* Sc3Ni13B2 (P6/mmm): PBE unit-cell volume (18 atoms) 217.3 Å³, volume per atom 12.07 Å³
* LiCaCrF6 (P-31c): PET-OMat-S+D3(BJ) (machine-learned potential) unit cell volume (18 atoms) 225.2 Å³
* GaHfN2 (P3m1): r2SCAN conventional cell volume 48.12 Å³, number of formula units Z 1
* Al7Be2CsO18V2 (R-3m, No. 166): r2SCAN cell volume V (hexagonal axes, Z = 3) 999.0 Å³
* Fe3In4MnO12 (Pmmn, No. 59): r2SCAN+U+rVV10 volume of the unit cell 467.6 Å³, number of atoms in the cell 40
* MgZn2As2 (P-3m1): r2SCAN unit cell volume 95.00 Å³, number of atoms in the cell 5, volume per atom 19.00 Å³
* O5Sr3Zr (P21, No. 4): r2SCAN volume of the conventional unit cell (Z = 2) 296.8 Å³
* Cu3VZr2 (R-3m, No. 166): r2SCAN unit cell volume (hexagonal axes) 282.0 Å³, number of formula units Z 3, volume per atom 15.67 Å³
* tetrairon nitride (Pm-3m, No. 221): r2SCAN (remark: doubtful) volume of the conventional unit cell 54.78 Å³, number of formula units Z 1
* C2TaZr (C2/m, No. 12): r2SCAN unit cell volume (24 atoms) 288.5 Å³
* BCaRh2Zn2 (P4/mmm, No. 123): r2SCAN unit cell volume (Z = 1) 94.54 Å³, volume per atom 15.76 Å³
* LiSe2Y (P-3m1, No. 164): BLYP unit cell volume (4 atoms) 99.75 Å³
* BrPoSb (P3m1, No. 156): PET-MAD-S 1.6+D3(BJ) (machine-learned potential) unit cell volume 99.33 Å³, number of formula units Z 1, volume per atom 33.11 Å³
* N2TaW (P-6m2, No. 187): PBEsol unit cell volume 41.45 Å³, number of atoms in the cell 4
* CsCl-type CuSc: vdW-DF2 volume of the conventional unit cell 36.42 Å³, number of formula units Z 1
* HfPdSi (P-62m, No. 189): r2SCAN unit cell volume (9 atoms) 144.9 Å³